[LDA] rhombohedral In2S3 [R-3m, rhombohedral]: conventional cell volume (hexagonal axes) = 347.3 Å³, number of formula units Z = 3
[r2SCAN+rVV10] K2AuH2 [I4/mmm]: conventional cell volume (Z = 2) = 269.6 Å³, volume per atom = 26.96 Å³
[GGA-PBEsol] LuTi2Ir2 [I4/mmm]: conventional cell volume (10 atoms) = 184.7 Å³
[PET-OMat-S+D3(BJ) (machine-learned potential)] monoclinic C3H9ClSi [P21/m, monoclinic]: conventional cell volume = 303.8 Å³, number of atoms in the cell = 28, volume per atom = 10.85 Å³
[GGA-PBE] RuAl2 [Fddd]: conventional cell volume (24 atoms) = 337.2 Å³, volume per atom = 14.05 Å³
[r²SCAN] monoclinic MgZrTa2O8 [C2/c, monoclinic]: conventional cell volume = 552.0 Å³, number of atoms in the cell = 48, volume per atom = 11.50 Å³
[r²SCAN] orthorhombic Pd3PtCu2 [Cmmm, orthorhombic]: conventional cell volume (Z = 2) = 167.4 Å³, volume per atom = 13.95 Å³
[SevenNet-l3i5 (machine-learned potential)] orthorhombic CrTaTe4 [Cmmm, orthorhombic]: conventional cell volume = 345.1 Å³, number of atoms in the cell = 12
[GGA-PBE] hexagonal LiCa2N3 [P63/mmc, hexagonal]: conventional cell volume = 165.0 Å³, number of atoms in the cell = 12, volume per atom = 13.75 Å³
[GGA-PBE] hexagonal NbN [P63mc, hexagonal]: conventional cell volume (4 atoms) = 52.59 Å³
[MACE-MPA-0 (machine-learned potential)] triclinic ScInTiSiO7 [P1, triclinic]: conventional cell volume = 142.9 Å³, number of formula units Z = 1
[SevenNet-l3i5 (machine-learned potential)] tetragonal Sr2HfSnO6 [I4/m, tetragonal]: conventional cell volume = 276.9 Å³, number of formula units Z = 2
[HSE06] cubic Zn2SiF6 [Pa-3, cubic]: conventional cell volume = 538.6 Å³, number of formula units Z = 4, volume per atom = 14.96 Å³
[MS0] hexagonal CdTe [P63/mmc, hexagonal]: conventional cell volume (4 atoms) = 112.2 Å³, volume per atom = 28.05 Å³
[r²SCAN] tetragonal PbF4 [I4/mmm, tetragonal]: conventional cell volume (Z = 2) = 146.9 Å³, volume per atom = 14.69 Å³
[HSE06] trigonal CaAl2Si2 [P-3m1, trigonal]: conventional cell volume = 105.5 Å³, number of atoms in the cell = 5, volume per atom = 21.10 Å³